Simulation summary

Within r2SCAN, X2-scandium oxyorthosilicate is found to have a principal component of the electric field gradient at the silicon site of 0.92 ×10²¹ V/m² and a ηQ(Si) of 0.25.
Rb3GaSe3 (C2/m) was studied in r2SCAN+rVV10, where its principal component of the electric field gradient at the gallium site equals 5.66 ×10²¹ V/m², its ηQ(Ga) equals 0.67, its absolute value of eQV_zz/h at the gallium nucleus equals 23.4 MHz and its highest ν_NQR(Ga) equals 12.5 MHz.
hexagonal Al2AuMg3Y3 (P-62m) was studied in r2SCAN, where its principal component of the electric field gradient at the aluminum site equals -1.27 ×10²¹ V/m², its ηQ(Al) equals 0.00, its absolute value of eQV_zz/h at the aluminum nucleus equals 4.51 MHz and its highest ν_NQR(Al) equals 1.35 MHz.
VO2F (P212121) was studied in r2SCAN, where its principal component of the electric field gradient at the vanadium site equals 7.32 ×10²¹ V/m², its ηQ(V) equals 0.69, its absolute value of eQV_zz/h at the vanadium nucleus equals 9.21 MHz, its highest ν_NQR(V) equals 1.87 MHz, its principal component of the electric field gradient at the fluorine site equals 8.27 ×10²¹ V/m² and its ηQ(F) equals 0.06.
Within r2SCAN, orthorhombic AlB4Sc (Cmmm) is found to have a principal component of the electric field gradient at the scandium site of -0.70 ×10²¹ V/m², a ηQ(Sc) of 0.14, an absolute value of eQV_zz/h at the scandium nucleus of 3.74 MHz, a highest ν_NQR(Sc) of 0.800 MHz, a principal component of the electric field gradient at the aluminum site of 0.32 ×10²¹ V/m² and a ηQ(Al) of 0.14.
orthorhombic LaPd (Pnma) was studied in r2SCAN, where its principal component of the electric field gradient at the lanthanum site equals 8.24 ×10²¹ V/m², its ηQ(La) equals 0.25, its absolute value of eQV_zz/h at the lanthanum nucleus equals 41.0 MHz, its highest ν_NQR(La) equals 8.74 MHz, its principal component of the electric field gradient at the palladium site equals -6.14 ×10²¹ V/m² and its ηQ(Pd) equals 0.53.
Within r2SCAN, orthorhombic HfS5Tb2 (Pnma) is found to have a principal component of the electric field gradient at the hafnium site of -11.2 ×10²¹ V/m², a ηQ(Hf) of 0.71, an absolute value of eQV_zz/h at the hafnium nucleus of 913 MHz and a highest ν_NQR(Hf) of 185 MHz.
Within r2SCAN+rVV10, tetragonal lanthanum diiodide (LaI2) (I4/mmm) is found to have a principal component of the electric field gradient at the lanthanum site of 5.69 ×10²¹ V/m², a ηQ(La) of 0.00, an absolute value of eQV_zz/h at the lanthanum nucleus of 28.3 MHz, a highest ν_NQR(La) of 6.07 MHz, a principal component of the electric field gradient at the iodine site of -3.47 ×10²¹ V/m² and a ηQ(I) of 0.00.
Within r2SCAN, BiPdS (P213) is found to have a principal component of the electric field gradient at the bismuth site of 67.1 ×10²¹ V/m², a ηQ(Bi) of 0.00, an absolute value of eQV_zz/h at the bismuth nucleus of 685 MHz, a highest ν_NQR(Bi) of 114 MHz, a principal component of the electric field gradient at the sulfur site of 2.52 ×10²¹ V/m² and a ηQ(S) of 0.00.
hexagonal Ca3Ge2PdSn3 (P-62m) was studied in r2SCAN, where its principal component of the electric field gradient at the calcium site equals -0.41 ×10²¹ V/m², its ηQ(Ca) equals 0.16, its absolute value of eQV_zz/h at the calcium nucleus equals 0.408 MHz, its highest ν_NQR(Ca) equals 0.087 MHz, its principal component of the electric field gradient at the tin site equals -13.9 ×10²¹ V/m² and its ηQ(Sn) equals 0.11.
monoclinic Co2KRbSe4 (C2) was studied in r2SCAN+rVV10, where its principal component of the electric field gradient at the rubidium site equals 2.09 ×10²¹ V/m², its ηQ(Rb) equals 0.00, its absolute value of eQV_zz/h at the rubidium nucleus equals 6.73 MHz, its highest ν_NQR(Rb) equals 3.37 MHz, its principal component of the electric field gradient at the potassium site equals 0.63 ×10²¹ V/m² and its ηQ(K) equals 0.49.
tetragonal Al3AuGa4La2 (P-4m2) was studied in r2SCAN, where its principal component of the electric field gradient at the lanthanum site equals 2.88 ×10²¹ V/m², its ηQ(La) equals 0.47, its absolute value of eQV_zz/h at the lanthanum nucleus equals 14.3 MHz and its highest ν_NQR(La) equals 3.00 MHz.
monoclinic K2MnO6Tl2 (C2/m) was studied in r2SCAN, where its principal component of the electric field gradient at the potassium site equals -4.30 ×10²¹ V/m², its ηQ(K) equals 0.20, its absolute value of eQV_zz/h at the potassium nucleus equals 6.27 MHz, its highest ν_NQR(K) equals 3.16 MHz, its principal component of the electric field gradient at the thallium site equals 18.2 ×10²¹ V/m² and its ηQ(Tl) equals 0.09.
orthorhombic FeIrZn (Imm2) was studied in r2SCAN, where its principal component of the electric field gradient at the iron site equals 1.64 ×10²¹ V/m², its principal component of the electric field gradient at the zinc site equals 3.03 ×10²¹ V/m², its ηQ(Zn) equals 0.18, its absolute value of eQV_zz/h at the zinc nucleus equals 8.94 MHz and its highest ν_NQR(Zn) equals 2.66 MHz.
monoclinic CuNa3Se4Sn (P2_1/c) was studied in r2SCAN+rVV10, where its principal component of the electric field gradient at the copper site equals 1.87 ×10²¹ V/m², its ηQ(Cu) equals 0.37, its absolute value of eQV_zz/h at the copper nucleus equals 9.97 MHz, its highest ν_NQR(Cu) equals 5.10 MHz, its principal component of the electric field gradient at the tin site equals 2.43 ×10²¹ V/m² and its ηQ(Sn) equals 0.59.
cubic B6Ni21Ti2 (Fm-3m) was studied in r2SCAN, where its principal component of the electric field gradient at the titanium site equals 0.00 ×10²¹ V/m², its principal component of the electric field gradient at the boron site equals 0.28 ×10²¹ V/m², its ηQ(B) equals 0.00, its absolute value of eQV_zz/h at the boron nucleus equals 0.270 MHz and its highest ν_NQR(B) equals 0.135 MHz.
orthorhombic Cr4Ge5Sc2 (Ibam) was studied in r2SCAN, where its principal component of the electric field gradient at the scandium site equals 1.22 ×10²¹ V/m², its ηQ(Sc) equals 0.20, its absolute value of eQV_zz/h at the scandium nucleus equals 6.51 MHz and its highest ν_NQR(Sc) equals 1.39 MHz.
Within r2SCAN, tetragonal Ac2K2O10Zr3 (I4/mmm) is found to have a principal component of the electric field gradient at the potassium site of 0.19 ×10²¹ V/m², a ηQ(K) of 0.00, an absolute value of eQV_zz/h at the potassium nucleus of 0.277 MHz, a highest ν_NQR(K) of 0.139 MHz, a principal component of the electric field gradient at the actinium site of 7.55 ×10²¹ V/m² and a ηQ(Ac) of 0.00.
hexagonal InS6Ta3 (P6_3/mcm) was studied in r2SCAN, where its principal component of the electric field gradient at the indium site equals -4.35 ×10²¹ V/m², its ηQ(In) equals 0.00, its absolute value of eQV_zz/h at the indium nucleus equals 81.3 MHz, its highest ν_NQR(In) equals 13.5 MHz, its principal component of the electric field gradient at the sulfur site equals -2.11 ×10²¹ V/m² and its ηQ(S) equals 0.38.
Y2NiPd (Pmn21) was studied in r2SCAN, where its principal component of the electric field gradient at the nickel site equals 2.89 ×10²¹ V/m², its ηQ(Ni) equals 0.73, its absolute value of eQV_zz/h at the nickel nucleus equals 11.3 MHz, its highest ν_NQR(Ni) equals 6.15 MHz, its principal component of the electric field gradient at the palladium site equals -7.27 ×10²¹ V/m² and its ηQ(Pd) equals 0.48.
Within r2SCAN+U, monoclinic CoCuF6Zn (C2/c) is found to have a principal component of the electric field gradient at the copper site of -24.4 ×10²¹ V/m², a ηQ(Cu) of 0.23, an absolute value of eQV_zz/h at the copper nucleus of 130 MHz, a highest ν_NQR(Cu) of 65.4 MHz, a principal component of the electric field gradient at the zinc site of -5.98 ×10²¹ V/m² and a ηQ(Zn) of 0.33.
orthorhombic In2PtSr (Cmcm) was studied in r2SCAN, where its principal component of the electric field gradient at the strontium site equals 6.96 ×10²¹ V/m², its ηQ(Sr) equals 0.76, its absolute value of eQV_zz/h at the strontium nucleus equals 51.3 MHz, its highest ν_NQR(Sr) equals 8.13 MHz, its principal component of the electric field gradient at the indium site equals 9.11 ×10²¹ V/m² and its ηQ(In) equals 0.26.
Within r2SCAN+rVV10, Tl3PbI5 (P212121) is found to have a principal component of the electric field gradient at the lead site of -10.2 ×10²¹ V/m² and a ηQ(Pb) of 0.50.
Within r2SCAN, Ca2PtIn (Amm2) is found to have a principal component of the electric field gradient at the indium site of 10.5 ×10²¹ V/m², a ηQ(In) of 0.23, an absolute value of eQV_zz/h at the indium nucleus of 196 MHz and a highest ν_NQR(In) of 32.5 MHz.